Simulation summary

| formula | symmetry | theory | result |
|---|---|---|---|
| rhombohedral RhAlZn₃O₆ | R3m | r²SCAN | unit cell volume (hexagonal axes, 33 atoms) 359.0 Å³ |
| tetragonal ordered AlP₀.₅As₀.₅ | P-4m2 | PET-OMAD-S (machine-learned potential) | unit cell volume 86.50 Å³; number of atoms in the cell 4; volume per atom 21.62 Å³ |
| orthorhombic ZrCuLiTe₃ | Pnma | r²SCAN | unit cell volume 645.4 Å³; number of formula units Z 4 |
| rhombohedral Ga₂SeS | R3m | rev-vdW-DF2 | unit cell volume (hexagonal axes) 278.9 Å³; number of formula units Z 3 |
| trigonal Cd₂MgTe₃ | P3m1 | GGA-PBEsol | unit cell volume 203.6 Å³; number of formula units Z 1; volume per atom 33.94 Å³ |
| TaCo | P21/m | GGA-PBEsol | unit cell volume 55.62 Å³; number of atoms in the cell 4; volume per atom 13.90 Å³ |
| LaLuO3 | Pnma | HSEsol | unit cell volume 286.1 Å³; number of formula units Z 4; volume per atom 14.30 Å³ |
| hexagonal SnAuHf | P6₃mc | r²SCAN | unit cell volume 124.3 Å³; number of formula units Z 2; volume per atom 20.72 Å³ |
| CaTiN2 | Pmmn | GGA-PBEsol | unit cell volume 104.7 Å³; number of atoms in the cell 8 |
| monoclinic CdPbTl₂Se₄ | C2 | r2SCAN+rVV10 | unit cell volume 433.0 Å³; number of formula units Z 2 |
| orthorhombic NbSc₅ | Pmm2 | GGA-PBEsol | unit cell volume (Z = 1) 131.6 Å³; volume per atom 21.94 Å³ |
| orthorhombic ordered Hf₀.₂Zr₀.₈ | Immm | HSE | unit cell volume (10 atoms) 230.3 Å³ |
| monoclinic AlCu₄ | P2₁/m | EAM (force field) | unit cell volume 117.1 Å³; number of atoms in the cell 10 |
| cubic copper(I) nitride | Pm-3m | SevenNet-0 (machine-learned potential) | unit cell volume (4 atoms) 55.52 Å³; volume per atom 13.88 Å³ |
| orthorhombic Zn₅AuPd₆ | Immm | r²SCAN | unit cell volume (24 atoms) 344.2 Å³ |
| monoclinic Zr₄N₃ | C2/m | r²SCAN | unit cell volume (14 atoms) 194.0 Å³ |
| monoclinic Zn₂Ba₃O₅ | P2₁/c | r2SCAN+rVV10 | unit cell volume (Z = 8) 1367 Å³ |
| FeNi4Zn3 | P4/mmm | SevenNet-l3i5 (machine-learned potential) | unit cell volume (Z = 1) 95.28 Å³ |
| KI5O13 | C2 | r2SCAN+rVV10 | unit cell volume (Z = 2) 593.2 Å³ |
| orthorhombic ordered Ga₀.₇₅Al₀.₂₅P | Pmm2 | GGA-PBEsol | unit cell volume (8 atoms) 161.5 Å³ |
| L12 Pt₃Cr | Pm-3m | optB88-vdW | unit cell volume 60.23 Å³; number of atoms in the cell 4; volume per atom 15.06 Å³ |
| monoclinic In₂Sc₂YN₅ | Cm | GGA-PBEsol | unit cell volume 247.7 Å³; number of atoms in the cell 20 |
| alpha-zirconium | - | GGA-PBEsol | unit cell volume 44.90 Å³; number of atoms in the cell 2 |
| C14 Mn₂Nb | - | PET-OMat-S (machine-learned potential) | unit cell volume (12 atoms) 158.3 Å³ |
| tetragonal ZnMgCa₂Cs₄As₄ | I-42m | HSE | unit cell volume (24 atoms) 805.2 Å³ |
| cubic Ga₄InMgSe₈ | F-43m | GGA-PBEsol | unit cell volume (56 atoms) 1301 Å³ |
| rhombohedral Sn₂SSe | R-3m | rev-vdW-DF2 | unit cell volume (hexagonal axes) 646.2 Å³; number of formula units Z 6 |
| orthorhombic IrCo₂W | Cmcm | r²SCAN | unit cell volume 201.6 Å³; number of atoms in the cell 16 |
| RhNiCu | P3m1 | SevenNet-0 (machine-learned potential) | unit cell volume 37.91 Å³; number of atoms in the cell 3 |
| orthorhombic V₅Si | Cmmm | PET-MAD-S 1.6 (machine-learned potential) | unit cell volume 158.0 Å³; number of formula units Z 2 |
| tetragonal PdRuZrSi₂ | I-4m2 | HISS | unit cell volume (10 atoms) 151.7 Å³; volume per atom 15.17 Å³ |
| monoclinic Nb₄Ti₅Cu₂O₂₁ | C2 | HSE | unit cell volume 807.7 Å³; number of formula units Z 2; volume per atom 12.62 Å³ |